{"compound": "C4H2O4Pb", "space_group": "P21/c", "method": "r2SCAN+rVV10", "electron mass (along b) [m_e]": 2.1, "electron mass (along c) [m_e]": 2.1, "electron mass (normal to the bc plane) [m_e]": 18}
{"compound": "CsMnScCl6", "space_group": "P312", "method": "r2SCAN+U+rVV10", "effective density of valence states at 300 K [per cm³]": 8.5e+20, "distance to the next valence band of its spin [eV]": 0.00, "distance to the valence top of the other spin [eV]": 1.06}
{"compound": "F3OW", "space_group": "P212121, orthorhombic", "method": "r2SCAN+U and HSE06", "elastic constant (C11) [GPa]": 40.5, "elastic constant (C12) [GPa]": 27.3, "elastic constant (C13) [GPa]": 18.8, "elastic constant (C22) [GPa]": 92.4, "elastic constant (C23) [GPa]": 31.7, "elastic constant (C33) [GPa]": 75.2}
{"compound": "ordered Ga0.25Al0.75N", "space_group": "Pm, monoclinic", "system": "N-on-Al antisite defect, crystallographic site 1b, atomic coordinates (1.0, 0.5, 0.5)", "method": "HSE06", "transition level above valence band (+2/+1) [eV]": 1.23, "transition level below conduction band (+2/+1) [eV]": 3.70, "transition level above valence band (+1/0) [eV]": 2.11, "transition level below conduction band (+1/0) [eV]": 2.82, "transition level above valence band (0/-1) [eV]": 2.83, "transition level below conduction band (0/-1) [eV]": 2.10}
{"compound": "Co2Sn3", "space_group": "R-3c", "system": "119Sn Mössbauer spectrum", "method": "r²SCAN", "isomer shift against CaSnO3 or SnO2 (Sn) [mm/s]": 2.13, "quadrupole splitting (Sn) [mm/s]": -2.21, "field gradient Vzz (Sn) [×10²¹ V/m²]": 25.5, "field gradient's asymmetry (Sn)": 0.53}
{"compound": "calcium manganese fluoride CaMnF6", "space_group": "R-3, rhombohedral", "method": "r2SCAN+U", "rms displacement along one axis at 0 K (Ca) [Å]": 0.053, "rms displacement along one axis at 0 K (Mn) [Å]": 0.042, "rms displacement along one axis at 0 K (F) [Å]": 0.070}
{"compound": "AsBaN", "space_group": "P-6m2, hexagonal", "method": "r2SCAN+rVV10 shifted to the HSE06 gap", "refractive index at 589 nm (across c)": 2.33, "refractive index at 589 nm (along c)": 1.97}
{"compound": "Fm-3m Pt(111) on Fm-3m BaF2(111)", "method": "r2SCAN+rVV10", "shortest distance across [Å]": 2.19, "interface dipole [eV]": 1.05}
{"compound": "In3GaAsBi3", "space_group": "R3m", "method": "PBEsol", "remark": "metallic, and in good metals electrons carry most of the heat; the lattice part leaves out scattering by electrons, so may be too high", "lowest optical phonon at the zone centre (negative if imaginary) [cm⁻¹]": 20.40, "mean lattice thermal conductivity at 300 K [W/(m K)]": 2.231, "lattice thermal conductivity across the c axis at 300 K [W/(m K)]": 2.537, "mean lattice thermal conductivity at 300 K with a single isotope of each element [W/(m K)]": 2.233}
{"compound": "LaPtGe", "space_group": "I41md", "method": "r²SCAN", "field gradient Vzz (La) [×10²¹ V/m²]": 3.40, "field gradient's asymmetry (La)": 0.95, "quadrupole coupling size (La) [MHz]": 17.0, "highest NQR line (La) [MHz]": 3.28, "field gradient Vzz (Ge) [×10²¹ V/m²]": 2.80, "field gradient's asymmetry (Ge)": 0.15}
{"compound": "BiGa3(BO3)4", "space_group": "R32", "method": "r²SCAN", "mean phonon frequency (Bi) [cm-1]": 100, "mean phonon frequency (Ga) [cm-1]": 233, "mean phonon frequency (B) [cm-1]": 898, "mean phonon frequency (O) [cm-1]": 519}
{"compound": "B3InN4", "space_group": "Cm, monoclinic", "system": "+1% isotropic strain within the (001) plane", "method": "DD-RSH-CAM", "calculated smallest direct gap [eV]": 2.316}
{"compound": "Ta-Ni-Ir compound Ta2Ni9Ir", "space_group": "P-1, triclinic", "method": "r²SCAN", "volume [Å³/atom]": 12.0}
{"compound": "ZrTiPd", "space_group": "P4/nmm", "system": "-1.6% biaxial strain in the (001) plane", "method": "r²SCAN", "volume [Å³/atom]": 17.9}
{"compound": "Li2AmF6", "space_group": "P-31m", "method": "r²SCAN", "electron density of states mass [m_e]": 28, "effective density of conduction states at 300 K [per cm³]": 3.7e+21, "distance to the next conduction band of its spin [eV]": 0.00, "distance to the conduction bottom of the other spin [eV]": 1.83, "hole mass [m_e]": 9.3, "hole density of states mass [m_e]": 7.3}
{"compound": "lutetium tantalum oxide LuTaO4", "space_group": "Cmc21, orthorhombic", "system": "uniaxially strained by +3% along [001]", "method": "HSE06+BSE", "remark": "doubtful", "binding energy of the lowest direct exciton [eV]": 0.482, "energy of the lowest bright exciton [eV]": 4.860, "refractive index at 589 nm with excitons": 2.194}